Computed values

- GeSi2O6 (space group C2/c): DFT (r2SCAN) conventional cell volume 502.9 Å³, number of atoms in the cell 36, volume per atom 13.97 Å³